Computed values

r2SCAN+rVV10 predicts that chalcopyrite-ordered Ga2SbAs has a volume at 300 K of 25.49 Å³/atom, a density at 300 K of 5.47 g/cm³, a static bulk modulus of 64 GPa, a bulk modulus at 0 K of 63 GPa, a bulk modulus at 300 K of 63 GPa and a heat capacity at constant pressure at 300 K of 94.4 J/(mol K).